First-principles data

## tetragonal yttrium disilicide
DFT-LDA results
cell volume V (Z = 4): 219.2 Å³
volume per atom: 18.27 Å³

## Al1 Ga3 N3 P1 in #8
PET-MAD-S 1.6 (machine-learned potential) results
unit cell volume: 210.3 Å³
number of formula units Z: 2
volume per atom: 13.14 Å³